## Ga₂Cu₂Se₃S (C2), Mg replacing Ga, under the most favorable growth conditions for the defect
r2SCAN with HSE06 band edges results
formation energy with Fermi level at valence band top (charge 0): 0.91 eV
formation energy with Fermi level at valence band top (charge -1): 0.96 eV

## MnCu3Zn12 (P4/mmm)
r²SCAN results
formation energy: -0.06 eV/atom

## niobium iron silicide (NbFe₄Si₂) (P4₂/mnm)
r²SCAN results
mean Bader charge (Nb): 1.21 e
mean Bader charge (Fe): -0.03 e
mean Bader charge (Si): -0.55 e

## Ga₅N₄P (Imm2)
r²SCAN results
highest zone-centre vibration of the computed cell: 669.1 cm⁻¹